CdHg2ZnTe4 [Pmm2]; DFT-PBEsol; conventional cell volume (8 atoms) 261.3 Å³; volume per atom 32.66 Å³